DFT-r2SCAN gives Mg2Ga8Al (space group P4/mmm) an atomic volume of 18.2 Å³/atom. DFT-r2SCAN gives BaNiPaS3 (space group Cmcm) a DOS effective mass md* of the conduction band of 2.0 m₀, an effective density of states in the conduction band at 300 K of 7e+19 per cm³, a splitting between the lowest CB and the next like-spin CB of 0.00 eV, an effective mass (holes) of 2.0 m₀, a density of states effective mass of holes of 3.4 m₀ and a Nv at 300 K of 1.6e+20 per cm³.